Task: estimate the rev-vdW-DF2 result for Ta3SI3Br4 (P3m1, no. 156).
Answer: unit cell volume 303.3 Å³ and number of formula units Z 1

Task: estimate the DFT (LDA) result for Sb2OSe2 (P4/nmm).
Answer: unit cell volume (10 atoms) 212.6 Å³

Task: estimate the PET-OMat-S (machine-learned potential) result for Al2Ga2PAs3 (Amm2, no. 38).
Answer: unit cell volume 366.9 Å³ and number of atoms in the cell 16

Q: What does MACE-MPA-0 (machine-learned potential) give for CrZrHfN3 (Imm2, no. 44)?
A: The unit cell volume is 131.1 Å³ and the number of formula units Z is 2.